Simulation summary

DFT (r2SCAN) predicts that La2Pt4InSn (space group P-3m1) has a principal EFG component Vzz at the La site of -7.39 ×10²¹ V/m², a La-site field-gradient asymmetry parameter of 0.00, a modulus of the lanthanum nuclear quadrupole coupling e²Qq/h of 36.8 MHz, a frequency of the uppermost La NQR line of 7.89 MHz, a principal EFG component Vzz at the In site of 16.3 ×10²¹ V/m² and an In-site field-gradient asymmetry parameter of 0.00.